Calculated properties

At the r²SCAN level, L12 FePt3 (space group Pm-3m) (at T = 600 K) shows a median mean free path (MFP) of heat-conducting phonons of 6.4 nm, a median speed of heat-carrying phonons of 1.9 km/s and a thermal-conductivity-weighted median phonon lifetime of 2.9 ps.
According to r2SCAN+rVV10, C22H20N2O8 (space group P-1) has a calculated VBM–CBM gap of 3.07 eV.
According to HSE06 with spin–orbit coupling, negative charge carriers (e⁻) in SnS (space group P-1) has a thermopower S with 1e+18 carriers/cm³ at 600 K of -454 μV K⁻¹, a thermopower S with 1e+19 carriers/cm³ at 600 K of -260 μV K⁻¹ and a thermopower S with 1e+20 carriers/cm³ at 600 K of -106 μV K⁻¹.
At the r2SCAN shifted to the HSE06 gap level, Sr2Bi2O2S3 (space group C2/m) shows a calculated optical absorption onset relative to E_g of 0.15 eV, a direct-transition absorption onset at α = 10 × 10⁴ cm⁻¹ of 3.01 eV, a direct contribution to the absorption coefficient at 589 nm of 0.00 per μm and an ideal solar conversion efficiency of a 0.5 micron thick PV cell without phonon-assisted absorption of 16.1 %.
At the HSE06 level, O-site F complexed with O-site N (F_{O}–N_{O}) in cassiterite (SnO2) (remark: F_O–N_O(+5) may not be converged; the host may rearrange around F_O–N_O(+5)) shows a net spin moment at charge +5 of 1 Bohr magnetons.
According to r2SCAN+rVV10 with HSE06 band edges, a tetragonal ZrO2(100)/rhombohedral Ga2O3(01-12) heterostructure, fit 3 has a valence band offset (ZrO2 relative to Ga2O3) of 0.214 eV and a conduction band offset (ZrO2 relative to Ga2O3) of 1.27 eV. Experimentally, the interface of ZrO2 with Ga2O3 has a valence band offset of 0.3 eV (ZrO2's edge is the higher, single crystal, ZrO2 by ALD, XPS Kraut method). Experimentally, the interface of ZrO2 with Ga2O3 (β) has a conduction band offset of 1.2 eV (in size, (-201) face, ZrO2 by ALD).
According to r2SCAN+rVV10, C24H18Cl4N2O8 (space group P-1) has a V_zz(N) of 1.90 ×10²¹ V/m², an asymmetry parameter of the electric field gradient at N of 0.99, a magnitude of C_Q(N) of 0.940 MHz and a position of the highest-frequency peak in the nitrogen NQR spectrum of 0.937 MHz.
According to PBE, YbIn3 (space group Pm-3m) has a formation enthalpy of -0.36 eV atom⁻¹.
At the r²SCAN level, BaGaSi5 (space group Pnma) shows a magnetic moment per atom of 0.00 μ_B/atom.
At the r²SCAN level, TiCoSi (space group Pnma) shows a magnitude of C_Q(Co) of 26.6 MHz, a position of the highest-frequency peak in the cobalt NQR spectrum of 5.30 MHz, a V_zz(Si) of -1.42 ×10²¹ V/m² and an asymmetry parameter of the electric field gradient at Si of 0.50.
At the r2SCAN+U+rVV10 level, ammineite (Cu(NH3)2Cl2) shows a V_zz(Cu) of -10.2 ×10²¹ V/m², an asymmetry parameter of the electric field gradient at Cu of 0.21, a magnitude of C_Q(Cu) of 54.4 MHz, a position of the highest-frequency peak in the copper NQR spectrum of 27.4 MHz, a V_zz(N) of -4.17 ×10²¹ V/m² and an asymmetry parameter of the electric field gradient at N of 0.02.
At the r2SCAN with HSE06 band edges level, Mg-site vanadium in MgZn3S4 (space group I-42m) shows a zero-phonon line (ZPL) for hole capture at q = 0 of 2.12 eV, a d_FC (hole capture, initial charge state 0) of 0.55 eV, a mean phonon energy E_ph for capture of a hole by the 0 charge state of 33 meV, a lower bound to the Huang-Rhys S factor for hole capture at a centre in charge state 0 of 16.7, a classical activation energy for non-radiative capture of a hole by the defect with charge 0 of 1.14 eV and a free-to-bound emission peak (radiative hole capture, initial q = 0) of 1.58 eV.
According to r2SCAN+rVV10, Na3PtSb2 (space group Immm) has a reflectivity for light of wavelength 450 nm of 39 %, a reflectivity for light of wavelength 550 nm of 37 %, a reflectivity for light of wavelength 633 nm of 33 % and a reflectivity for light of wavelength 650 nm of 33 %.
At the PBEsol level, ScTi4N4 (space group C2/m) shows a bulk modulus of 226 GPa.
According to r²SCAN, ZnThN2 (space group R-3m) has a Debye velocity v_D of 2.38 km/s, a maximum speed of sound in any direction of 6.07 km/s, a minimum sound velocity over all directions of 1.28 km/s, a polycrystalline acoustic impedance of 36.8 MRayl and a minimum lattice thermal conductivity at 300 K (Cahill model) of 0.70 W/(m·K).
At the r²SCAN level, Y2NiGe4 (space group Amm2) shows a formation enthalpy of -0.73 eV atom⁻¹.
At the r²SCAN level, BaCu2Al5 (space group Immm) shows a reflectivity for light of wavelength 450 nm of 64 %, a reflectivity for light of wavelength 550 nm of 63 %, a reflectivity for light of wavelength 633 nm of 61 % and a reflectivity for light of wavelength 650 nm of 61 %.
According to r²SCAN, Y2RuInC (space group P4/mmm) has a reflectivity for light of wavelength 450 nm of 57 %, a reflectivity for light of wavelength 550 nm of 50 %, a reflectivity for light of wavelength 633 nm of 50 % and a reflectivity for light of wavelength 650 nm of 50 %.
At the r2SCAN+rVV10 level, AgBi5Se8 (space group F-43m) shows an electron occupation of the 4d subshell per silver atom of 9.9, an occupied Ag 4d band center relative to the valence band maximum of -3.11 eV, an electron occupation of the 6s subshell per bismuth atom of 2.0, an occupied Bi 6s band center relative to the valence band maximum of -10.15 eV, an electron occupation of the 6p subshell per bismuth atom of 2.3 and an electron occupation of the 4p subshell per selenium atom of 4.6.
According to r2SCAN+rVV10, LaPS4 (space group P2_1/m) has a V_zz(La) of 7.13 ×10²¹ V/m², an asymmetry parameter of the electric field gradient at La of 0.93, a magnitude of C_Q(La) of 35.5 MHz, a position of the highest-frequency peak in the lanthanum NQR spectrum of 6.90 MHz, a V_zz(P) of -2.08 ×10²¹ V/m² and an asymmetry parameter of the electric field gradient at P of 0.59.
At the r2SCAN+rVV10 level, Cs2TlMgCl5 (space group Immm) shows an average Bader charge of Cs of 0.85 e, an average Bader charge of Tl of 0.80 e, an average Bader charge of Mg of 1.74 e and an average Bader charge of Cl of -0.85 e.
At the r²SCAN level, CsBiGeO4 (space group P2_1/m) shows a shortest Ge–O bond length of 1.72 Å, a shortest Bi–O bond length of 2.17 Å and a shortest Cs–O bond length of 3.05 Å.
At the r²SCAN level, SrIn6Sn2 (space group P-3m1) shows an unscreened Drude plasma energy of 5.66 eV, a lowest of the three principal unscreened plasma energies of 3.06 eV, an energy of the lowest-lying plasmon of 11.59 eV, a plasmonic figure of merit −ε′/ε″ at 633 nm of 1.1, a fraction of incident sunlight absorbed by an opaque specimen of 19 % and a daylight transmission at 10 nm thickness of 14 %.
According to PBEsol, HgP2 (space group Cm) (remark: doubtful: it relaxed to a cell whose proportions differ from the given one's by over 8%) has a CBM effective mass of 0.09 m0.